Simulation summary

CsZnAs (space group Cmce) by r2SCAN+rVV10 with independent particles and HSE06's gap, where absorption reaches 1 per μm -> absorption onset (α = 1 μm⁻¹) 1.59 eV